First-principles data

At the r2SCAN meta-GGA level, tetragonal Ba2YCu3O6 shows a density of 6.13 g/cm³, an energy above competing phases of -17 meV/atom and a cohesive energy of 5.21 eV/atom. In experiments on it, the density is 6.19 g/cm³ (tetragonal oxygen-defect perovskite, single crystal, X-ray density from cell, single-crystal X-ray diffraction).
According to r2SCAN+U+rVV10, Na5Mn4AlO10 (space group C2/m) has a density of 4.11 g/cm³.